Simulation summary

* Na2S2O6·2H2O in Pnma: DFT (r2SCAN) heat capacity at constant volume (50 K) 54 J/(mol K), heat capacity at constant volume (100 K) 122 J/(mol K), heat capacity at constant volume (200 K) 200 J/(mol K), heat capacity at constant volume (298 K) 245 J/(mol K), heat capacity at constant volume (600 K) 314 J/(mol K), heat capacity at constant volume (1000 K) 347 J/(mol K)
* Yb2AlSi2 in P4/mbm: DFT (r2SCAN) heat capacity at constant volume (50 K) 33.5 J/(mol K), heat capacity at constant volume (100 K) 72.0 J/(mol K), heat capacity at constant volume (200 K) 105.0 J/(mol K), heat capacity at constant volume (298 K) 115.0 J/(mol K), heat capacity at constant volume (600 K) 122.0 J/(mol K), heat capacity at constant volume (1000 K) 124.0 J/(mol K)
* β-Sn in I41/amd: DFT (r2SCAN) heat capacity at constant volume (50 K) 15.6 J/(mol K), heat capacity at constant volume (100 K) 21.8 J/(mol K), heat capacity at constant volume (200 K) 24.1 J/(mol K), heat capacity at constant volume (298 K) 24.6 J/(mol K), heat capacity at constant volume (600 K) 24.8 J/(mol K), heat capacity at constant volume (1000 K) 24.9 J/(mol K) [experiment: heat capacity 27.3 J/(mol K) (white, tetragonal)]
* LiPbP3O9 in P-1: DFT (r2SCAN) heat capacity at constant volume (50 K) 49 J/(mol K), heat capacity at constant volume (100 K) 102 J/(mol K), heat capacity at constant volume (200 K) 179 J/(mol K), heat capacity at constant volume (298 K) 227 J/(mol K), heat capacity at constant volume (600 K) 300 J/(mol K), heat capacity at constant volume (1000 K) 328 J/(mol K)
* MgLi2Br4 in Cmmm: DFT (r2SCAN) heat capacity at constant volume (50 K) 65.1 J/(mol K), heat capacity at constant volume (100 K) 121.1 J/(mol K), heat capacity at constant volume (200 K) 156.8 J/(mol K), heat capacity at constant volume (298 K) 165.9 J/(mol K), heat capacity at constant volume (600 K) 172.2 J/(mol K), heat capacity at constant volume (1000 K) 173.6 J/(mol K)
* uranyl metaborate (UB2O6) in C2/c: r²SCAN+rVV10 heat capacity at constant volume (50 K) 28.8 J/(mol K), heat capacity at constant volume (100 K) 65.7 J/(mol K), heat capacity at constant volume (200 K) 109.8 J/(mol K), heat capacity at constant volume (298 K) 138.6 J/(mol K), heat capacity at constant volume (600 K) 185.4 J/(mol K), heat capacity at constant volume (1000 K) 207.9 J/(mol K)
* molybdenum borocarbide (Mo2BC) in Cmcm: DFT (r2SCAN) heat capacity at constant volume (50 K) 9.6 J/(mol K), heat capacity at constant volume (100 K) 29.6 J/(mol K), heat capacity at constant volume (200 K) 56.4 J/(mol K), heat capacity at constant volume (298 K) 72.8 J/(mol K), heat capacity at constant volume (600 K) 91.2 J/(mol K), heat capacity at constant volume (1000 K) 96.4 J/(mol K)
* 2H-niobium disulfide (NbS2): r²SCAN+rVV10 heat capacity at constant volume (50 K) 9.9 J/(mol K), heat capacity at constant volume (100 K) 30.6 J/(mol K), heat capacity at constant volume (200 K) 56.4 J/(mol K), heat capacity at constant volume (298 K) 65.4 J/(mol K), heat capacity at constant volume (600 K) 72.3 J/(mol K), heat capacity at constant volume (1000 K) 73.8 J/(mol K)
* manganese(III) fluoride (MnF3) in C2/c: r²SCAN+U heat capacity at constant volume (50 K) 13.6 J/(mol K), heat capacity at constant volume (100 K) 38.8 J/(mol K), heat capacity at constant volume (200 K) 69.2 J/(mol K), heat capacity at constant volume (298 K) 82.4 J/(mol K), heat capacity at constant volume (600 K) 94.8 J/(mol K), heat capacity at constant volume (1000 K) 98.0 J/(mol K) [experiment: heat capacity 91 J/(mol K) (298 K)]
* Lu3CuO6 in P-1: DFT (r2SCAN) heat capacity at constant volume (50 K) 36 J/(mol K), heat capacity at constant volume (100 K) 85 J/(mol K), heat capacity at constant volume (200 K) 158 J/(mol K), heat capacity at constant volume (298 K) 197 J/(mol K), heat capacity at constant volume (600 K) 234 J/(mol K), heat capacity at constant volume (1000 K) 244 J/(mol K)
* lead fluoride sulfate (Pb2(SO4)F2) in C2/c: DFT (r2SCAN) heat capacity at constant volume (50 K) 62.1 J/(mol K), heat capacity at constant volume (100 K) 109.8 J/(mol K), heat capacity at constant volume (200 K) 151.2 J/(mol K), heat capacity at constant volume (298 K) 172.8 J/(mol K), heat capacity at constant volume (600 K) 204.3 J/(mol K), heat capacity at constant volume (1000 K) 216.0 J/(mol K)
* Au2PtF8 in P-1: r²SCAN+rVV10 heat capacity at constant volume (50 K) 63 J/(mol K), heat capacity at constant volume (100 K) 123 J/(mol K), heat capacity at constant volume (200 K) 195 J/(mol K), heat capacity at constant volume (298 K) 229 J/(mol K), heat capacity at constant volume (600 K) 261 J/(mol K), heat capacity at constant volume (1000 K) 270 J/(mol K)
* Y3O4Br in Cmcm: DFT (r2SCAN) heat capacity at constant volume (50 K) 36.0 J/(mol K), heat capacity at constant volume (100 K) 80.0 J/(mol K), heat capacity at constant volume (200 K) 137.6 J/(mol K), heat capacity at constant volume (298 K) 164.8 J/(mol K), heat capacity at constant volume (600 K) 189.6 J/(mol K), heat capacity at constant volume (1000 K) 196.0 J/(mol K)
* MnBi4S7 in C2/m: DFT (r2SCAN) heat capacity at constant volume (50 K) 116 J/(mol K), heat capacity at constant volume (100 K) 202 J/(mol K), heat capacity at constant volume (200 K) 265 J/(mol K), heat capacity at constant volume (298 K) 283 J/(mol K), heat capacity at constant volume (600 K) 295 J/(mol K), heat capacity at constant volume (1000 K) 298 J/(mol K)
* Cu2CdGeS4 in I-42m: DFT (r2SCAN) heat capacity at constant volume (50 K) 57.6 J/(mol K), heat capacity at constant volume (100 K) 110.4 J/(mol K), heat capacity at constant volume (200 K) 163.2 J/(mol K), heat capacity at constant volume (298 K) 181.6 J/(mol K), heat capacity at constant volume (600 K) 194.4 J/(mol K), heat capacity at constant volume (1000 K) 197.6 J/(mol K)
* PdAgF6 in P-1: DFT (r2SCAN) heat capacity at constant volume (50 K) 40.0 J/(mol K), heat capacity at constant volume (100 K) 85.6 J/(mol K), heat capacity at constant volume (200 K) 140.8 J/(mol K), heat capacity at constant volume (298 K) 165.6 J/(mol K), heat capacity at constant volume (600 K) 189.6 J/(mol K), heat capacity at constant volume (1000 K) 196.0 J/(mol K)